Computed values

Zn$_{12}$Mg$_4$AcNaN$_{12}$ (P312, #149) was studied in r2SCANh, where its net magnetic moment equals 0.00 μB/formula unit.

GaIn$_4$As$_5$ (Imm2, #44) was studied in r2SCAN+rVV10, where its net magnetic moment equals 0.00 μB/formula unit.